Calculated properties

Hf2AlC MAX phase in P63/mmc; r2SCAN, with independent particles; film's extinction coefficient k at 365 nm: 2.45; film's refractive index n at 365 nm: 2.66
magnesium silver antimonide (Mg₅Ag₂Sb₄) in I-42m; r2SCAN with the gap of HSE06, with independent particles; film's extinction coefficient k at 365 nm: 2.38; film's refractive index n at 365 nm: 4.30
calcium vanadium oxide (CaVO₂) in R-3m; r2SCAN+U with the gap of HSE06, with independent particles; film's extinction coefficient k at 365 nm: 0.03; film's refractive index n at 365 nm: 2.48
zeta-Mn₂N; r2SCAN, with independent particles; film's extinction coefficient k at 365 nm: 2.24; film's refractive index n at 365 nm: 2.35